Calculations on H$_6$Mg$_2$Ru [No. 225] with GGA-PBE yield a net magnetic moment per formula unit of 0.00 μB.
With r²SCANh, we obtain for spinel nickel orthogermanate a net magnetic moment per formula unit of 0.00 μB.
With r²SCAN, we obtain for AgAu$_2$Ca$_2$ [No. 71] a net magnetic moment per formula unit of 0.00 μB.
With vdW-DF2, we obtain for Co$_2$Fe$_9$Pd [No. 123] (remark: another spin order may be lower) a net magnetic moment per formula unit of 25.68 μB.
With r²SCAN+U, we obtain for NpO$_8$P$_2$Pb [No. 148] a net magnetic moment per formula unit of 3.0 μB.
With r²SCAN, we obtain for AgGeLiO$_4$Zn [No. 7] a net magnetic moment per formula unit of 0.00 μB.
With r²SCAN+rVV10, we obtain for As$_6$Ge$_3$S [No. 12] a net magnetic moment per formula unit of 0.00 μB.
Calculations on D019 Co$_3$W with r²SCAN yield a net magnetic moment per formula unit of 0.00 μB.
With r²SCAN, we obtain for Cd$_2$MnO$_4$ [No. 142] (remark: another spin order may be lower) a net magnetic moment per formula unit of 3.00 μB.
Calculations on MgO$_{12}$V$_3$Y$_4$ [No. 2] with r²SCAN+U yield a net magnetic moment per formula unit of 0.00 μB.
Calculations on F$_4$Mo$_3$O$_4$ [No. 156] with r²SCAN+rVV10 yield a net magnetic moment per formula unit of 0.00 μB.
With r²SCAN, we obtain for Sc7Rh2Te2 [Imm2] a net magnetic moment per formula unit of 0.00 μB.
Calculations on PbCd2F6 [P-31m] with r²SCAN+rVV10 yield a net magnetic moment per formula unit of 0.00 μB.
Calculations on baria [No. 187] with r²SCAN+rVV10 yield a net magnetic moment per formula unit of 0.00 μB.
With r²SCAN, we obtain for L10-ordered GaMn a net magnetic moment per formula unit of 0.00 μB.
Calculations on C$_3$Ti$_2$V [No. 164] with r²SCAN yield a net magnetic moment per formula unit of 0.00 μB.
Calculations on MoTa$_2$Te$_6$ [No. 12] with r²SCAN+D4 yield a net magnetic moment per formula unit of 0.00 μB.
Calculations on MoCoSi [Pnma] with GGA-PBEsol yield a net magnetic moment per formula unit of 0.00 μB.
Calculations on CoI$_6$Sr$_2$ [No. 12] with r²SCAN+rVV10 (remark: another spin order may be lower) yield a net magnetic moment per formula unit of 3.00 μB.
With r²SCAN+U, we obtain for CuNi$_9$O$_{10}$ [No. 2] a net magnetic moment per formula unit of 1.0 μB.
With r²SCAN, we obtain for BaPd$_2$Zn$_2$ [No. 139] a net magnetic moment per formula unit of 0.00 μB.
With HSEsol, we obtain for AgZnInTe3 [C2221] a net magnetic moment per formula unit of 0.00 μB.
With r²SCAN, we obtain for CoMnNi$_2$ [No. 156] (remark: another spin order may be lower) a net magnetic moment per formula unit of 6.15 μB.
Calculations on HfNi$_2$Sb [No. 194] with r²SCAN+rVV10 yield a net magnetic moment per formula unit of 0.00 μB.
With r²SCAN, we obtain for Na$_2$Ni$_3$O$_6$Ti [No. 12] a net magnetic moment per formula unit of 0.00 μB.
Calculations on InKTe$_2$ [No. 140] with r²SCAN yield a net magnetic moment per formula unit of 0.00 μB.
Calculations on CrNZr$_2$ [No. 166] with PBEsol+SOC (remark: another spin order may be lower) yield a net magnetic moment per formula unit of 3.32 μB.
Calculations on OPrS [No. 64] with GGA-PBE (remark: 4f moments left out) yield a net magnetic moment per formula unit of 0.00 μB.
Calculations on Sm4O4Se3 [Amm2] with r²SCAN+rVV10 (remark: 4f moments left out) yield a net magnetic moment per formula unit of 0.00 μB.
With GGA-PBE, we obtain for tetragonal KTiH₅ [No. 85] a net magnetic moment per formula unit of 0.00 μB.
Calculations on CuGe$_4$Ni$_3$ [No. 6] with r²SCAN+rVV10 yield a net magnetic moment per formula unit of 0.00 μB.
Calculations on Ba$_{12}$CaO$_{48}$Sr$_3$Ti$_{16}$ [No. 107] with r²SCANh yield a net magnetic moment per formula unit of 0.00 μB.